Calculated properties

With PBEsol+DMFT, we obtain for Co2PdCu2 (space group No. 12) a maximum long-time d-shell magnetic moment in the paramagnetic phase of 1.208 μB, a largest instantaneous d-electron local moment of 1.724 μB and a QP mass enhancement of 3.193.
With PBEsol, we obtain for Cu2SnSSe2 (space group No. 36) a lowest Γ-point phonon frequency excluding acoustic modes (imaginary reported as negative) of 41.40 cm⁻¹.
With r²SCAN, we obtain for Sn2ZnO2Cl2 (space group No. 12) a mh* (harmonic average over directions) of 0.928 m0.
With r²SCAN, we obtain for Ti3NbN (space group No. 221) an unscreened free-carrier plasma energy ħω_p of 4.43 eV, a lowest plasmon energy ħω_pl of 11.82 eV, a solar energy absorption of an opaque layer of 40 %, a visible light transmission (VLT) through a 10 nm film of 19 % and a mean imaginary part of the interband dielectric function from 800 to 2500 nm of 40.